Simulation summary

crystal; symmetry; system; method; input longitudinal modulus for the AMSET calculation [GPa]
ZnSnAsP; I212121; -; strained cells' stresses (r2SCAN); 120
Y3Ag2AuTe6; P31m; temperature: 900, bands: hse06, carriers: holes, doping: 19; strained cells' stresses (r2SCAN); 68
Mg4Sb2Te; R-3m; temperature: 300, bands: hse06, carriers: electrons, doping: 19; strained cells' stresses (r2SCAN); 78
LaRhTeO6; P-31c; -; strained cells' stresses (r2SCAN+rVV10); 224